Within r2SCAN+rVV10, C9H9NO2 (space group P-1) is found to have an electron effective mass for density of states calculations of 4.4 m₀, a 300 K effective density of conduction-band states NC of 2.3e+20 cm⁻³, an energy offset of the second conduction band from the first of 0.06 eV, an effective hole mass of 19 m₀, a density-of-states mass md* for holes of 16 m₀ and a valence-band effective DOS at 300 K of 1.5e+21 cm⁻³. a (11-20)-oriented hexagonal CoNa6Se4 surface (space group P6_3mc) (top layer Na (out of NaSe), then Se (out of NaSe) and Na, from the bulk band edges) was studied in r2SCAN, where its surface ionization potential equals 3.48 eV. orthorhombic BaCaP2Zn (space group Cmc2_1) was studied in HSE06, where its calculated smallest valence-to-conduction band separation at the same k-point equals 1.32 eV and its calculated SOC-corrected band gap equals 0.63 eV. Within r2SCAN, monoclinic Mg2O6Rb2Te (space group C2/m) is found to have a mh* (∥ b) of 3.5 m₀, a m* of holes at 10° from the a-axis of 4.7 m₀ and a hole effective mass at 10° from the normal to the ab plane of 14 m₀. Within r2SCAN with HSE06 band edges, a Pd_i center in monoclinic O4PdS (space group C2/c) is found to have a no. of unpaired e⁻ (charge +1) of 1. F on O's site in CaGe4O9 (space group C2) (site 4c at 0.22 0.67 0.4) was studied in r2SCAN with HSE06 band edges, where its (+/-) level relative to the valence band maximum equals 3.87 eV and its (+/-) level's depth below the conduction band minimum equals 1.30 eV. A randomly mixed alloy of Sb1.75Bi0.25Se3 (space group Pnma) was studied in r2SCAN+rVV10, where its cell volume per atom equals 27.9 Å3/atom. Pd2HfGa (space group Fm-3m) was studied in LDA, where its magnetic moment per atom equals 0.00 μB per atom. Within r2SCAN+rVV10, monoclinic S5SeSr6 (space group C2/m) is found to have an electron effective mass me* along the b direction of 0.42 m₀ and a conduction-band effective mass normal to that direction of 0.41 m₀. Within r2SCAN, rhombohedral Al2Cu4ScZn (space group R-3m) is found to have an Al 3p orbital occupancy per atom of 3.0 and an Al 3p-band center vs. EF (occupied states) of -3.40 eV. Within r2SCAN + SOC, orthorhombic MnPd2Si (space group Cmcm) is found to have an orbital moment of Pd for c-axis magnetisation of 0.005 Bohr magnetons. Within r2SCAN+U, triclinic Cu2F8KSn (space group P-1) is found to have a calculated energy gap Eg in the insulating spin channel of 3.12 eV. Within r2SCAN+rVV10, Rb2Nd2NpS6 (space group C2/m) is found to have a minimum neptunium–sulfur bond distance d_min of 2.70 angstrom, a minimum neodymium–sulfur bond distance d_min of 2.84 angstrom and a minimum rubidium–sulfur bond distance d_min of 3.34 angstrom. Within r2SCAN+rVV10, monoclinic AgBaInP2 (space group C2/m) is found to have an electron effective mass me* along the b direction of 0.12 m₀, an electron effective mass in a direction tilted 2 degrees from the a axis of 0.22 m₀ and an electron effective mass me* at 2° from the (001) normal of 0.33 m₀. Within r2SCAN, orthorhombic Bi3CuS6Sr (space group Pmc2_1) is found to have an effective mass of holes in the a direction of 0.98 m₀, a c-axis hole mass mh,c of 4.2 m₀ and a mh* (∥ b) of 9.3 m₀. monoclinic C5H7N3S (space group P2_1/c) was studied in r2SCAN+rVV10, where its energy above hull (E_hull) equals 197 meV atom⁻¹, its atomisation energy per atom equals 4.56 eV/atom and its crystallographic density Dx equals 1.51 g cm⁻³.